Calculated properties

compound, space group, theory, result
tetragonal Mg5NiPd2In2, P4/mbm, r2SCAN, plasma frequency 5.35 eV; rms Fermi velocity 8.19 ×10⁵ m/s; resistivity times mean free path 15.0 ×10⁻¹⁶ Ω m²; lowest plasma frequency 5.31 eV; highest plasma frequency 5.37 eV; resistivity times mean free path along best axis 14.1 ×10⁻¹⁶ Ω m²
Ra2LuSbO6, Fm-3m, r2SCAN, "electrons per atom (filled shells, Sb 5p) 1.1; band centre from the valence band top (filled shells, Sb 5p) -4.06 eV; electrons per atom (filled shells, O 2p) 5.2; band centre from the valence band top (filled shells, O 2p) -1.60 eV"